First-principles data

HfZrTi<sub>2</sub>N<sub>4</sub> (I-4m2) by PBE → unit cell volume 173.9 Å³, number of formula units Z 2
LiP (P2<sub>1</sub>/c) by r2SCAN → unit cell volume 250.6 Å³, number of atoms in the cell 16
HfTi<sub>3</sub>Se<sub>8</sub> (P-3m1) by rev-vdW-DF2 → unit cell volume 266.5 Å³, number of formula units Z 1
BaSrFe<sub>4</sub>P<sub>4</sub> (Cmmm) by PBEsol → unit cell volume (20 atoms) 332.4 Å³
Al<sub>6</sub>HfTcSi<sub>16</sub>O<sub>42</sub>(O<sub>2</sub>)<sub>3</sub> (P1) by r2SCAN+rVV10 → unit cell volume 877.7 Å³, number of atoms in the cell 72, volume per atom 12.19 Å³
In<sub>3</sub>Se<sub>4</sub> (R-3m) by r2SCAN+rVV10 → unit cell volume (hexagonal axes) 528.8 Å³, number of formula units Z 3
VMo<sub>3</sub>O<sub>6</sub> (R32) by r2SCAN+U → unit cell volume (hexagonal axes, 60 atoms) 693.0 Å³
Sr<sub>2</sub>FeGe<sub>2</sub>O<sub>7</sub> (P2<sub>1</sub>2<sub>1</sub>2) by r2SCAN+U → unit cell volume 362.4 Å³, number of formula units Z 2
CuIn4ScO8 (F-43m) by PBEsol → unit cell volume 732.7 Å³, number of atoms in the cell 56, volume per atom 13.08 Å³
OsAsTe (P2<sub>1</sub>2<sub>1</sub>2) by r2SCAN → unit cell volume 241.0 Å³, number of formula units Z 4, volume per atom 20.08 Å³
ZrSnGe (P2<sub>1</sub>/m) by r2SCAN → unit cell volume (Z = 24) 1760 Å³, volume per atom 24.45 Å³
defect chalcopyrite ZnGa<sub>2</sub>Te<sub>4</sub> by r2SCAN+rVV10 → unit cell volume 421.1 Å³, number of atoms in the cell 14
NbW5Mo2 (P42/mmc) by PBEsol → unit cell volume 252.5 Å³, number of formula units Z 2
C<sub>2</sub>H<sub>8</sub>ClNOSn (P-1) by HSE06+D3(BJ) → unit cell volume (Z = 2) 323.6 Å³
RbBaAuC4 (R3m) by r2SCAN → unit cell volume (hexagonal axes, 21 atoms) 638.6 Å³, volume per atom 30.41 Å³
Cu<sub>6</sub>Cr<sub>3</sub>RhMo<sub>4</sub>O<sub>24</sub> (R-3) by r2SCAN → unit cell volume (hexagonal axes, 114 atoms) 1182 Å³, volume per atom 10.37 Å³